Task: estimate the HSE06 with r²SCAN's spin-orbit shift result for WTeSe/Mo$_x$W$_{1-x}$S$_2$ (x = 0.25) bilayer.
Answer: theoretical E$_g$(bottom layer) 2.05 eV and theoretical E$_g$(top layer) 1.49 eV

Task: estimate the HSE06 with r²SCAN's spin-orbit shift result for Mo0.25W0.75Te2 on MoTeS (remark: unreliable, as it has next to no gap).
Answer: theoretical E$_g$(bottom layer) 1.490 eV and theoretical E$_g$(top layer) 1.223 eV

Task: estimate the HSE06 with r²SCAN's spin-orbit shift result for HfSeS/MoTeSe bilayer.
Answer: theoretical E$_g$(bottom layer) 1.592 eV and theoretical E$_g$(top layer) 1.411 eV